DFT results

We ran r2SCAN+U on CuCr(PO4)2 (space group P21/m) and found that its constant-volume heat capacity at 50 K is 17 J/(mol K), its constant-volume heat capacity at 100 K is 66 J/(mol K), its constant-volume heat capacity at 200 K is 146 J/(mol K), its constant-volume heat capacity at 298 K is 196 J/(mol K), its constant-volume heat capacity at 600 K is 260 J/(mol K) and its constant-volume heat capacity at 1000 K is 283 J/(mol K). We ran DFT (PBEsol) on GaAl2P3 (space group #71) and found that its lowest Γ-point phonon frequency excluding acoustic modes (imaginary reported as negative) is 103.7 cm-1, its mean linear expansion coefficient α at 300 K is 14.43 10⁻⁶/K, its Grüneisen γ(300 K) is 1.895, its heat capacity at 300 K under constant pressure is 142.98 J/(mol K) and its standard entropy at 298.15 K is 182.22 J/(mol K).